Calculated properties

At the r2SCAN+rVV10 level, Pmc21 InGaN2(100) [wurtzite (11-20)] on Cm InGa3N4(010) [wurtzite (11-20)] shows a work of interfacial separation of 3.96 J/m2, a shortest distance across the interface of 1.93 Å and an interfacial dipole energy of 0.635 eV. According to r2SCAN, cubic Li₂RhIn (space group F4̄3m, cubic) has a G of 26.7 GPa, a Young's modulus (Y) of 71.9 GPa, a Poisson's ratio σ of 0.35, a D_calc of 6.26 g/cm³, a bulk modulus B of 77.9 GPa and a universal anisotropy index A^U of 3.1. At the r2SCAN level, orthorhombic PtBi₂(010) (space group Pnnm, orthorhombic) (slab thickness = 10.2 Å) shows a density of states N(E) averaged over approximately EF ± 0.2 eV of 0.466 states/eV per atom. At the WC level, tetragonal VNi₂Al₃(110) (space group P4/mmm, tetragonal) (slab thickness = 7.8 Å) shows a theoretical electronic band gap of 0.00 eV.